First-principles data

Calculations on CuMn2P2O8 (P-1) with r²SCAN+U yield an O 2p orbital occupancy per atom of 5.1 and an O 2p-band center vs. VBM (occupied states) of -4.34 eV. Calculations on InPt2SrSb (P21/m) with r²SCAN yield a Sb 5s orbital occupancy per atom of 1.7, a centre of gravity of the occupied Sb 5s states with respect to the Fermi energy of -10.10 eV, a Sb 5p orbital occupancy per atom of 3.6 and a centre of gravity of the occupied Sb 5p states with respect to the Fermi energy of -3.94 eV. With r²SCAN, we obtain for W2Ba3O9 (R-3c) a Ba 5p orbital occupancy per atom of 5.9, a Ba 5p-band center vs. VBM (occupied states) of -10.60 eV, a W 5d orbital occupancy per atom of 3.1, a W 5d-band center vs. VBM (occupied states) of -4.04 eV, an O 2p orbital occupancy per atom of 5.0 and an O 2p-band center vs. VBM (occupied states) of -2.14 eV. Calculations on PaGaRbCl6 (P-31c) with r²SCAN+rVV10 yield a Pa 5f orbital occupancy per atom of 1.8, a Pa 5f-band center vs. VBM (occupied states) of -1.58 eV, a Cl 3p orbital occupancy per atom of 5.4 and a Cl 3p-band center vs. VBM (occupied states) of -4.07 eV. With r²SCAN+U, we obtain for PdCuP2O7 (C2) an O 2p orbital occupancy per atom of 5.0 and an O 2p-band center vs. VBM (occupied states) of -4.40 eV. Calculations on InAu2MgSr (I-4m2) with r²SCAN yield an Au 5d orbital occupancy per atom of 9.7, a centre of gravity of the occupied Au 5d states with respect to the Fermi energy of -4.88 eV, an In 5s orbital occupancy per atom of 1.6, a centre of gravity of the occupied In 5s states with respect to the Fermi energy of -5.61 eV, an In 5p orbital occupancy per atom of 2.8 and a centre of gravity of the occupied In 5p states with respect to the Fermi energy of -2.87 eV. Calculations on IrNi3La2Sb4 (P-4m2) with r²SCAN yield a La 5d orbital occupancy per atom of 2.3, a centre of gravity of the occupied La 5d states with respect to the Fermi energy of -2.79 eV, a La 4f orbital occupancy per atom of 0.2, a centre of gravity of the occupied La 4f states with respect to the Fermi energy of -1.81 eV, a Ni 3d orbital occupancy per atom of 9.0 and a centre of gravity of the occupied Ni 3d states with respect to the Fermi energy of -2.01 eV. Calculations on BiSr3As (Pmmn) with r²SCAN+rVV10 yield a Bi 6s orbital occupancy per atom of 1.8, a Bi 6s-band center vs. VBM (occupied states) of -9.60 eV, a Bi 6p orbital occupancy per atom of 4.9, a Bi 6p-band center vs. VBM (occupied states) of -0.98 eV, an As 4s orbital occupancy per atom of 1.8 and an As 4s-band center vs. VBM (occupied states) of -9.39 eV. Calculations on AlIrNiSc (F-43m) with r²SCAN yield an Al 3p orbital occupancy per atom of 2.4 and a centre of gravity of the occupied Al 3p states with respect to the Fermi energy of -3.76 eV. Calculations on MnH2Te2 (C2/m) with r²SCAN+rVV10 yield a Te 5p orbital occupancy per atom of 4.4 and a centre of gravity of the occupied Te 5p states with respect to the Fermi energy of -2.86 eV. Calculations on Na2LiCe3S6 (C2/m) with r²SCAN yield a Ce 5d orbital occupancy per atom of 1.7, a Ce 4f orbital occupancy per atom of 1.2, a Ce 4f-band center vs. VBM (occupied states) of -0.35 eV, a S 3p orbital occupancy per atom of 4.8 and a S 3p-band center vs. VBM (occupied states) of -3.16 eV. With r²SCAN, we obtain for Pd12Y3La (P4/mmm) a Pd 4d orbital occupancy per atom of 9.3 and a centre of gravity of the occupied Pd 4d states with respect to the Fermi energy of -2.59 eV.